Simulation summary

compound & space group & method & result \\
\hline
HgSn$_{2}$Bi$_{2}$ & C2/m & r2SCAN+rVV10 & cell volume V (Z = 2) 287.4 Å³ \\
Ge8S2Se5Te & Pm & rev-vdW-DF2 & cell volume V (16 atoms) 375.6 Å³ \\
BNbC$_{2}$ & P6$_{3}$mc & RPBE & cell volume V 84.77 Å³; number of atoms in the cell 8 \\
K$_{2}$ZrRuO$_{6}$ & Amm2 & MACE-MPA-0 (machine-learned potential) & cell volume V (20 atoms) 330.5 Å³; volume per atom 16.52 Å³ \\
Zr$_{2}$NbB$_{6}$ & R$\bar{3}$m & PET-OMAD-S (machine-learned potential) & cell volume V (hexagonal axes, Z = 3) 261.9 Å³ \\
C13H11Br2NO3S2 & P-1 & r2SCAN+rVV10 & cell volume V 755.2 Å³; number of formula units Z 2 \\
NdCrO$_{3}$ & Pnma & r2SCAN+U & cell volume V (Z = 4) 231.0 Å³ \\
TaPd$_{2}$Au & I4/mmm & r2SCAN & cell volume V (Z = 2) 126.3 Å³ \\